DFT results

HSE06 gives Co3Mn3Ti2O16 (space group Cm) a largest sphere-integrated Mn moment magnitude of 2.63 Bohr magnetons, a largest sphere-integrated Co moment magnitude of 1.00 Bohr magnetons and a largest sphere-integrated O moment magnitude of 0.12 Bohr magnetons.
PET-MAD-S 1.6 (machine-learned potential) gives Al2ZnGeN4 (space group I-42m) a formation enthalpy of -1.02 eV atom⁻¹.